When hcp hafnium (P6<sub>3</sub>/mmc) ([0001], [11-20] shear strain component = +3%) is calculated with DFT-r2SCAN, the min. optical phonon freq. at Γ (imag. as negative) is 82.11 cm-1. When ordered Ga<sub>0.5</sub>Al<sub>0.5</sub>Sb (P-4m2) is calculated with DFT-PBEsol, the min. optical phonon freq. at Γ (imag. as negative) is 56.79 cm-1, the κ<sub>l</sub>,avg (300 K) is 32.99 W/m-K, the lattice thermal conductivity perpendicular to the c axis at 300 K is 33.94 W/m-K, the κ<sub>ph</sub> ∥ c at 300 K is 31.10 W/m-K and the average κ<sub>L</sub> at 300 K (isotopically pure) is 33.75 W/m-K. We ran DFT-PBEsol on AlBN<sub>2</sub> (R3m) ([0001] axis strained uniaxially by +0.5%) and found that its min. optical phonon freq. at Γ (imag. as negative) is 300.9 cm-1, its κ<sub>l</sub>,avg (300 K) is 32.77 W/m-K, its lattice thermal conductivity perpendicular to the c axis at 300 K is 29.54 W/m-K and its average κ<sub>L</sub> at 300 K (isotopically pure) is 33.17 W/m-K. We ran DFT-r2SCAN on C<sub>3</sub>HfTa<sub>2</sub> (I4/mmm) and found that its min. optical phonon freq. at Γ (imag. as negative) is 139.4 cm-1. We ran DFT-PBEsol on antiperovskite NSbSr<sub>3</sub> and found that its min. optical phonon freq. at Γ (imag. as negative) is 77.42 cm-1, its κ<sub>l</sub>,avg (300 K) is 2.557 W/m-K and its average κ<sub>L</sub> at 300 K (isotopically pure) is 2.565 W/m-K. When L10 PtPd (P4/mmm) (-0.5% biaxial strain in the (001) plane) is calculated with vdW-DF-C09, the min. optical phonon freq. at Γ (imag. as negative) is 143.6 cm-1. When CuIr<sub>3</sub> (P-6m2) is calculated with DFT-PBEsol, the min. optical phonon freq. at Γ (imag. as negative) is 77.14 cm-1, the phonon-induced electrical resistivity parallel to the basal plane at 300 K is 12.64 micro-ohm cm, the c-axis resistivity due to electron-phonon scattering at 300 K is 20.28 micro-ohm cm, the EPC constant λ is 0.468 and the electron mean free path (EMFP) at 300 K is 4.219 nm. We ran PET-MAD-S 1.6 (machine-learned potential) on AlCuTi<sub>2</sub> (P3m1) and found that its min. optical phonon freq. at Γ (imag. as negative) is 91.09 cm-1. When ordered Ge<sub>0.1</sub>Si<sub>0.9</sub> (R3m) is calculated with PET-OMAD-S (machine-learned potential), the min. optical phonon freq. at Γ (imag. as negative) is 64.36 cm-1. When Ca<sub>2</sub>N<sub>2</sub>Zn (I4/mmm) (P = 8 GPa) is calculated with DFT-PBEsol, the min. optical phonon freq. at Γ (imag. as negative) is 161.1 cm-1, the κ<sub>l</sub>,avg (300 K) is 19.13 W/m-K, the lattice thermal conductivity perpendicular to the c axis at 300 K is 17.41 W/m-K, the κ<sub>ph</sub> ∥ c at 300 K is 22.58 W/m-K and the average κ<sub>L</sub> at 300 K (isotopically pure) is 20.73 W/m-K. When CaGaO (P4/nmm) is calculated with DFT-PBEsol, the min. optical phonon freq. at Γ (imag. as negative) is -151.6 cm-1. We ran vdW-DF2 on LiGa (Fd-3m) (-3% biaxial strain in the (001) plane, other dimensions held) and found that its min. optical phonon freq. at Γ (imag. as negative) is 148.1 cm-1.